[r2SCAN] SrPt2Al2 (P4/nmm): computed Eg = 0.0 eV
[PBE] MnSiB (Cmcm): G-modulus = 128 GPa, E = 317 GPa
[r2SCAN] BaIrSbF (P4/mmm): G-modulus = 36 GPa, E = 93 GPa
[VASP (PBEsol)] silicon–germanium with 5% germanium content, grown at 700 °C and doped with boron to 10^19.23 atoms/cm³: log₁₀ of the free-hole density nh in cm⁻³ = 19.23, dopant supersaturation = 0.0232 eV
[PBEsol] TlBiO2 (I-4): E_f = -0.9 eV/atom
[isotropic Eliashberg theory in PBEsol] Mg2RhH6 (Fm-3m): isotropic Migdal–Eliashberg critical temperature = 68.4 K
[r2SCAN] LaAuSi (P63/mmc): calculated density = 8.60 g/cm^3, atomisation energy per atom = 4.94 eV/atom, electronic density of states at the Fermi level N(EF) = 0.505 per eV per atom
[HSE06] Cs3Ag3Sb2 (R-3m): magnetization M = 0.0 μB per atom
[PBE] K3Eu2TaO6 (C2/m): maximum local magnetic moment = 6.57 μ_B, μ0M = 0.83 T, ferromagnetic stabilization energy relative to the lowest competing magnetic order = 3 meV per magnetic atom
[r2SCAN] AgTiS2 (P-3m1): average DOS within approximately ±0.2 eV of the Fermi level = 0.650 states/eV per atom, mean Fermi speed = 3.203 10⁵ m/s, Drude ħω_p (rms average over x, y and z) = 3.511 eV, Drude plasma frequency for light polarized in the basal plane = 4.106 eV, c-axis Drude plasma frequency = 1.802 eV, orientation-averaged ρλ product = 14.49 10⁻¹⁶ Ω m²
[r2SCAN] Ga2GeS (I-42d): ε∞ = 11.15, lowest optical phonon frequency at Γ = 79 cm⁻¹, maximum zone-center phonon frequency with LO-TO splitting = 313 cm⁻¹
[GLLB-SC] antifluorite lithia, ε_biax = -3% in the (001) plane, all other strains zero: computed direct band gap = 9.672 eV